Simulation summary

Crystal; Symmetry; System; Theory; Remark; Result
Ca2Ge7O16; P-4b2; -; r2SCAN; signs depend on the cell's orientation; "13 component of the linear electro-optic tensor r 0.29 pm/V; 51 component of the linear electro-optic tensor r -0.17 pm/V"
Ag2In2Te3S; C2; interstitial H, in the growth that favours it most; r2SCAN+rVV10 with HSE06 band edges; further charges may be stable; formation energy ΔE_f with the Fermi level at the center of the bandgap 1.33 eV